Calculated properties

r²SCAN run on Fe2CoCuN (P4/mmm) finished: Fe local moment = 2.55 μB, Co local moment = 1.55 μB, Cu local moment = 0.06 μB
r2SCAN + spin-orbit coupling run on BaF4 (P2_1/m), electrons finished: S (300 K, doping 1e+18 cm⁻³) = -870 μV/K, S (300 K, doping 1e+19 cm⁻³) = -672 μV/K, S (300 K, doping 1e+20 cm⁻³) = -473 μV/K, S (300 K, doping 1e+21 cm⁻³) = -273 μV/K
r2SCAN+rVV10 run on Cs2UNpS4 (P2/m) finished: U-site μ_spin magnitude (incl. SOC) = 2.36 μB, Np-site μ_spin magnitude (incl. SOC) = 3.51 μB
r²SCAN run on Mg3TiAu12 (P4/mmm) finished: calculated Eg^SOC = 0.00 eV
HSE06 run on BaNd2CoS5 (I4/mcm), (001) surface, ending in half a plane of S over BaCo, from the bulk band edges (remark: 4f levels left out) finished: surface electron affinity = 4.57 eV
PBEsol run on Zn2Al (Cmmm), constrained to the Ag2Al lattice finished: calculated energy band gap = 0.00 eV
HSE06 run on MgScAlO4 (R3m) finished: static k value = 11.5
r²SCAN run on wurtzite GaP (P63mc) finished: mh* (Fröhlich model) = 0.50 m_e, Fröhlich-model mass m* of conduction electrons = 0.22 m_e
r²SCAN run on Ba6In5 (Immm) finished: net magnetic moment μ = 0.09 μB/atom
r²SCAN run on pyrochlore Lu2Hf2O7 (Fd-3m) finished: ε∞ (isotropic average) = 4.279, long-wavelength index of refraction (isotropic average) = 2.069, birefringence n∥ − n⊥ relative to the optic axis = 0.000
r²SCAN run on Ti2Ta4Ga3C3 (C2/c) finished: g(EF) = 0.29 per eV per atom
PET-OMat-S (machine-learned potential) run on Rh4Co5Ni (P-6m2) finished: compression modulus = 200 GPa